Computed values

formula  functional  remark  result
crystalline AlMo in contact with a-Al2O3  r²SCAN with HSE06 band edges  a learned potential made the glass; doubtful  hole injection barrier 4.514 eV
BiLa in contact with a-Al2O3  r²SCAN with HSE06 band edges  a learned potential made the glass; doubtful  hole injection barrier 4.997 eV
crystalline TiC in contact with a-ZrO2, interfacial oxygen 4.5 nm⁻²  r²SCAN with HSE06 band edges  a learned potential made the glass; doubtful  hole injection barrier 4.411 eV
Ti2AlC (0001) on top of TlCl (110)  r²SCAN+rVV10 with HSE06 band edges  this method failed a lab check: a barrier's change between two metals on one substrate  hole injection barrier 1.91 eV
4H-SiC covered by a-Y0.8Ga0.2O0.91N0.39  r²SCAN with hybrid band edges  a learned potential made the glass  valence band discontinuity (barrier for holes) 0.821 eV
Tc3Pt in contact with a-HfO2  r²SCAN with HSE06 band edges  a learned potential made the glass; doubtful  hole injection barrier 3.555 eV
largely disordered Al3Ni in contact with a-HfO2, interfacial oxygen 4.5 nm⁻²  r²SCAN with HSE06 band edges  a learned potential made the glass; doubtful  hole injection barrier 4.516 eV
Ag3Co on amorphous HfO2  r²SCAN with HSE06 band edges  a learned potential made the glass; doubtful  hole injection barrier 3.776 eV
In3Pt in contact with a-HfSiO4  r²SCAN with HSE06 band edges  a learned potential made the glass; doubtful  hole injection barrier 4.561 eV
largely disordered Ag3Tl on amorphous HfO2  r²SCAN with HSE06 band edges  a learned potential made the glass; doubtful  hole injection barrier 3.928 eV
crystalline W3Y in contact with a-ZrO2, interfacial oxygen 4.5 nm⁻²  r²SCAN with HSE06 band edges  a learned potential made the glass; doubtful  hole injection barrier 4.179 eV
crystalline Ni in contact with a-HfO2, interfacial oxygen 4.5 nm⁻²  r²SCAN with HSE06 band edges  a learned potential made the glass; doubtful  hole injection barrier 2.565 eV
GaN covered by a-Sc0.7In0.3O1.5  r²SCAN with hybrid band edges  a learned potential made the glass  valence band discontinuity (barrier for holes) 1.093 eV
largely disordered LaTa in contact with a-Al2O3, interfacial oxygen 2 nm⁻²  r²SCAN with HSE06 band edges  a learned potential made the glass; doubtful  hole injection barrier 5.019 eV
amorphous Nd2O3 on GaN  r²SCAN with hybrid band edges  a learned potential made the glass; 4f levels left out  valence band discontinuity (barrier for holes) 0.129 eV
TmTl (100) on top of SrSnO3 (010)  r²SCAN+rVV10 with HSE06 band edges  this method failed a lab check: a barrier's change between two metals on one substrate; 4f levels left out  hole injection barrier 3.73 eV
Ni3Zn in contact with a-HfSiO4  r²SCAN with HSE06 band edges  a learned potential made the glass; doubtful  hole injection barrier 4.429 eV
crystalline TiW in contact with a-HfSiO4, interfacial oxygen 2 nm⁻²  r²SCAN with HSE06 band edges  a learned potential made the glass; doubtful  hole injection barrier 4.336 eV
crystalline W3Tc in contact with a-Al2O3  r²SCAN with HSE06 band edges  a learned potential made the glass; doubtful  hole injection barrier 3.999 eV
4H-SiC covered by a-Be0.8Ca0.2O  r²SCAN with hybrid band edges  a learned potential made the glass  valence band discontinuity (barrier for holes) 2.664 eV
monolayer BiOI on VSe2  r²SCAN+rVV10 with HSE06 band edges  this method failed a lab check: a barrier's change between two contacts, against spectra  hole injection barrier 1.689 eV
Pd (100) on top of ZnGa2O4 (100)  r²SCAN+rVV10 with HSE06 band edges  this method failed a lab check: a barrier's change between two metals on one substrate  hole injection barrier 3.10 eV
Sn (101)/1L-BiOCl junction  r²SCAN+rVV10 with HSE06 band edges  this method failed a lab check: a barrier's change between two contacts, against spectra  hole injection barrier 3.769 eV
4H-SiC covered by a-La0.7Ga0.3O1.5  r²SCAN with hybrid band edges  a learned potential made the glass  valence band discontinuity (barrier for holes) 2.057 eV
Pt3Y in contact with a-HfSiO4  r²SCAN with HSE06 band edges  a learned potential made the glass; doubtful  hole injection barrier 4.292 eV
ZrN (100)/1L-PbI2 junction  r²SCAN+rVV10 with HSE06 band edges  the sheet didn't stay whole; this method failed a lab check: a barrier's change between two contacts, against spectra  hole injection barrier 1.276 eV
largely disordered PtZr in contact with a-ZrO2, interfacial oxygen 7 nm⁻²  r²SCAN with HSE06 band edges  a learned potential made the glass; doubtful  hole injection barrier 4.116 eV
crystalline TiC in contact with a-HfO2, interfacial oxygen 7 nm⁻²  r²SCAN with HSE06 band edges  a learned potential made the glass; doubtful  hole injection barrier 4.208 eV
largely disordered IrZr on amorphous ZrO2 with 7 O/nm² between them  r²SCAN with HSE06 band edges  a learned potential made the glass; doubtful  hole injection barrier 3.939 eV
4H-SiC covered by a-Ga0.6Ta0.4O1.9  r²SCAN with hybrid band edges  a learned potential made the glass  valence band discontinuity (barrier for holes) 2.455 eV
largely disordered IrSr in contact with a-Al2O3, interfacial oxygen 4.5 nm⁻²  r²SCAN with HSE06 band edges  a learned potential made the glass; doubtful  hole injection barrier 5.171 eV
amorphous Al0.8Ga0.2O1.5 on GaN  r²SCAN with hybrid band edges  a learned potential made the glass  valence band discontinuity (barrier for holes) 1.32 eV